DFT results

We ran r²SCAN+rVV10 on Mg4ON2 [Fd-3m] and found that its unit-cell volume (Z = 8) is 679.8 Å³.

When GaIn<sub>4</sub>AsSb<sub>4</sub> [R3m, No. 160] is calculated with DFT (PBEsol), the unit-cell volume (hexagonal axes) is 968.4 Å³, the number of atoms in the cell is 30 and the volume per atom is 32.28 Å³.

When MgCd<sub>2</sub>HgS<sub>4</sub> [Amm2, No. 38] is calculated with PET-OMat-S+D3(BJ) (machine-learned potential), the unit-cell volume is 393.6 Å³, the number of atoms in the cell is 16 and the volume per atom is 24.60 Å³.

We ran DFT (r2SCAN) on Ca<sub>2</sub>FePt<sub>3</sub> [P6<sub>3</sub>/mmc, No. 194] and found that its unit-cell volume (12 atoms) is 219.4 Å³.

We ran hybrid DFT (HSE06) on Ca<sub>4</sub>Ag<sub>3</sub>AuP<sub>4</sub> [Imm2, No. 44] and found that its unit-cell volume is 503.4 Å³, its number of formula units Z is 2 and its volume per atom is 20.98 Å³.

When ordered TiIn<sub>0.2</sub>Al<sub>0.8</sub> [P4/mmm, No. 123] is calculated with DFT (r2SCAN), the unit-cell volume is 166.3 Å³ and the number of atoms in the cell is 10.

When ZnScIrPt [F-43m] is calculated with hybrid DFT (HSE06), the unit-cell volume is 244.7 Å³ and the number of formula units Z is 4.

When phosphorus [Pm-3m, No. 221] is calculated with SCAN+rVV10, the unit-cell volume (1 atom) is 14.21 Å³.